First-principles data

Calculations on Sr2YAgSe4 (space group P2/m, No. 10) with r2SCAN with spin–orbit coupling yield a valence-band spin splitting of 0.00 meV, a VB spin-splitting coefficient α of 0.00 eV Å, a conduction-band spin splitting of 0.00 meV and a spin-splitting coefficient α for conduction electrons of 0.00 eV Å.
With r2SCAN with spin–orbit coupling, we obtain for YCdInCl6 (space group P-31c) a valence-band spin splitting of 0.00 meV, a VB spin-splitting coefficient α of 0.00 eV Å, a conduction-band spin splitting of 0.00 meV and a spin-splitting coefficient α for conduction electrons of 0.00 eV Å.
Calculations on KSrBO3 (space group P63/mmc, No. 194) with r2SCAN with spin–orbit coupling yield a valence-band spin splitting of 0.00 meV, a VB spin-splitting coefficient α of 0.00 eV Å, a conduction-band spin splitting of 0.00 meV and a spin-splitting coefficient α for conduction electrons of 0.00 eV Å.
Calculations on KSnS4 (space group P21/c) with r2SCAN with spin–orbit coupling yield a valence-band spin splitting of 0.00 meV, a VB spin-splitting coefficient α of 0.00 eV Å, a conduction-band spin splitting of 0.00 meV and a spin-splitting coefficient α for conduction electrons of 0.00 eV Å.
With r2SCAN with spin–orbit coupling, we obtain for BaP2 (space group P21/c, No. 14) a valence-band spin splitting of 0.00 meV, a VB spin-splitting coefficient α of 0.00 eV Å, a conduction-band spin splitting of 0.00 meV and a spin-splitting coefficient α for conduction electrons of 0.00 eV Å.
With r2SCAN with spin–orbit coupling, we obtain for RbHPO3F (space group P21/c, No. 14) a valence-band spin splitting of 0.00 meV, a VB spin-splitting coefficient α of 0.00 eV Å, a conduction-band spin splitting of 0.00 meV and a spin-splitting coefficient α for conduction electrons of 0.00 eV Å.
Calculations on BiSbTe2S (space group R3m, No. 160) with r2SCAN with spin–orbit coupling yield a valence-band spin splitting of 68 meV, a VB spin-splitting coefficient α of 2.1 eV Å, a conduction-band spin splitting of 94 meV and a spin-splitting coefficient α for conduction electrons of 2.9 eV Å.
Calculations on Na2CaCdSb2 (space group Pmc21, No. 26) with r2SCAN with spin–orbit coupling yield a valence-band spin splitting of 42 meV, a VB spin-splitting coefficient α of 1.0 eV Å, a conduction-band spin splitting of 0.00 meV and a spin-splitting coefficient α for conduction electrons of 0.29 eV Å.
With r2SCAN with spin–orbit coupling, we obtain for ZnS (space group P3m1, No. 156) a valence-band spin splitting of 0.00 meV and a conduction-band spin splitting of 0.00 meV.
Calculations on K3ZnB5O10 (space group P21/c, No. 14) with r2SCAN with spin–orbit coupling yield a valence-band spin splitting of 0.00 meV, a VB spin-splitting coefficient α of 0.00 eV Å, a conduction-band spin splitting of 0.00 meV and a spin-splitting coefficient α for conduction electrons of 0.00 eV Å.
With r2SCAN with spin–orbit coupling, we obtain for C12H22B12Cl12N4 (space group P-1, No. 2) a valence-band spin splitting of 0.00 meV, a VB spin-splitting coefficient α of 0.00 eV Å, a conduction-band spin splitting of 0.00 meV and a spin-splitting coefficient α for conduction electrons of 0.00 eV Å.
With r2SCAN with spin–orbit coupling, we obtain for C12H7Br3O (space group P-1, No. 2) a valence-band spin splitting of 0.00 meV, a VB spin-splitting coefficient α of 0.00 eV Å, a conduction-band spin splitting of 0.00 meV and a spin-splitting coefficient α for conduction electrons of 0.00 eV Å.
Calculations on CsGaSn2F8 (space group P-1, No. 2) with r2SCAN with spin–orbit coupling yield a valence-band spin splitting of 0.00 meV, a VB spin-splitting coefficient α of 0.00 eV Å, a conduction-band spin splitting of 0.00 meV and a spin-splitting coefficient α for conduction electrons of 0.00 eV Å.
With r2SCAN with spin–orbit coupling, we obtain for C4H10ClN (space group Pnma, No. 62) a valence-band spin splitting of 0.00 meV, a VB spin-splitting coefficient α of 0.00 eV Å, a conduction-band spin splitting of 0.00 meV and a spin-splitting coefficient α for conduction electrons of 0.00 eV Å.
With r2SCAN with spin–orbit coupling, we obtain for C15H15N3O2S (space group P-1) a valence-band spin splitting of 0.00 meV, a VB spin-splitting coefficient α of 0.00 eV Å, a conduction-band spin splitting of 0.00 meV and a spin-splitting coefficient α for conduction electrons of 0.00 eV Å.
Calculations on rhombohedral YOCl with r2SCAN with spin–orbit coupling yield a valence-band spin splitting of 0.00 meV, a VB spin-splitting coefficient α of 0.00 eV Å, a conduction-band spin splitting of 0.00 meV and a spin-splitting coefficient α for conduction electrons of 0.00 eV Å.
With r2SCAN with spin–orbit coupling, we obtain for La3(SeO3)4F (space group P63mc) a valence-band spin splitting of 9 meV and a conduction-band spin splitting of 0.00 meV.
Calculations on C7H6Cl2O3S (space group P-1, No. 2) with r2SCAN with spin–orbit coupling yield a valence-band spin splitting of 0.00 meV, a VB spin-splitting coefficient α of 0.00 eV Å, a conduction-band spin splitting of 0.00 meV and a spin-splitting coefficient α for conduction electrons of 0.00 eV Å.
Calculations on SrPdO3 (space group Pnma, No. 62) with r2SCAN with spin–orbit coupling yield a valence-band spin splitting of 0.00 meV, a VB spin-splitting coefficient α of 0.00 eV Å, a conduction-band spin splitting of 0.00 meV and a spin-splitting coefficient α for conduction electrons of 0.00 eV Å.
Calculations on Ca2ZnCrN4 (space group Pmn21, No. 31) with r2SCAN with spin–orbit coupling yield a valence-band spin splitting of 0.00 meV and a conduction-band spin splitting of 0.00 meV.
Calculations on CaZnSi2O6 (space group C2/c, No. 15) with r2SCAN with spin–orbit coupling yield a valence-band spin splitting of 0.00 meV, a VB spin-splitting coefficient α of 0.00 eV Å, a conduction-band spin splitting of 0.00 meV and a spin-splitting coefficient α for conduction electrons of 0.00 eV Å.
With r2SCAN with spin–orbit coupling, we obtain for Ba5(BO3)3Cl (space group C2221, No. 20) a valence-band spin splitting of 0.00 meV and a conduction-band spin splitting of 0.00 meV.
With r2SCAN with spin–orbit coupling, we obtain for Ba2(TeO2)(TeO3) (space group Pm, No. 6) a valence-band spin splitting of 0.00 meV, a VB spin-splitting coefficient α of 0.10 eV Å, a conduction-band spin splitting of 9 meV and a spin-splitting coefficient α for conduction electrons of 0.20 eV Å.
With r2SCAN with spin–orbit coupling, we obtain for KSb(CO3)2 (space group C2/c, No. 15) a valence-band spin splitting of 0.00 meV, a VB spin-splitting coefficient α of 0.00 eV Å, a conduction-band spin splitting of 0.00 meV and a spin-splitting coefficient α for conduction electrons of 0.00 eV Å.
Calculations on Ca2Ag3F7 (space group Cmc21) with r2SCAN with spin–orbit coupling yield a valence-band spin splitting of 9 meV, a VB spin-splitting coefficient α of 0.06 eV Å and a conduction-band spin splitting of 0.00 meV.
With r2SCAN with spin–orbit coupling, we obtain for Ba2CdZnO2Se2 (space group P3m1) a valence-band spin splitting of 0.00 meV, a conduction-band spin splitting of 0.00 meV and a spin-splitting coefficient α for conduction electrons of 0.17 eV Å.
With r2SCAN with spin–orbit coupling, we obtain for C18H18N2O8 (space group P-1, No. 2) a valence-band spin splitting of 0.00 meV, a VB spin-splitting coefficient α of 0.00 eV Å, a conduction-band spin splitting of 0.00 meV and a spin-splitting coefficient α for conduction electrons of 0.00 eV Å.
Calculations on WSeS (space group P-3m1, No. 164) with r2SCAN with spin–orbit coupling yield a valence-band spin splitting of 0.00 meV, a VB spin-splitting coefficient α of 0.00 eV Å, a conduction-band spin splitting of 0.00 meV and a spin-splitting coefficient α for conduction electrons of 0.00 eV Å.
Calculations on KBeScTe3 (space group Cmcm, No. 63) with r2SCAN with spin–orbit coupling yield a valence-band spin splitting of 0.00 meV, a VB spin-splitting coefficient α of 0.00 eV Å, a conduction-band spin splitting of 0.00 meV and a spin-splitting coefficient α for conduction electrons of 0.00 eV Å.
With r2SCAN with spin–orbit coupling, we obtain for C6H10Cl6O2 (space group P21/c, No. 14) a valence-band spin splitting of 0.00 meV, a VB spin-splitting coefficient α of 0.00 eV Å, a conduction-band spin splitting of 0.00 meV and a spin-splitting coefficient α for conduction electrons of 0.00 eV Å.
With r2SCAN with spin–orbit coupling, we obtain for LiCaYBr6 (space group P-31c, No. 163) a valence-band spin splitting of 0.00 meV, a VB spin-splitting coefficient α of 0.00 eV Å, a conduction-band spin splitting of 0.00 meV and a spin-splitting coefficient α for conduction electrons of 0.00 eV Å.
Calculations on C9H7N7 (space group Pc, No. 7) with r2SCAN with spin–orbit coupling yield a valence-band spin splitting of 0.00 meV and a conduction-band spin splitting of 0.00 meV.